DFT results

monoclinic hafnia (P2_1/c), copper-scandium pair (Cu(i)–Sc(Hf)) / DFT-HSE06 / metastable acceptor level (0/-1) above Ev 5.21 eV / metastable acceptor level (0/-1) below Ec 0.48 eV / metastable double acceptor level (-1/-2) above Ev 4.88 eV / metastable double acceptor level (-1/-2) below Ec 0.81 eV
β-silicon nitride (P6_3/m), oxygen-carbon pair (O(i)–C(Si)) / DFT-r2SCAN (remark: some electrons of C_Si–O_i(-6) may be the host's own; C_Si–O_i(-6) may not be converged; C_Si–O_i can rearrange into a lower defect) / metastable transition level (-5/-6) above Ev 5.05 eV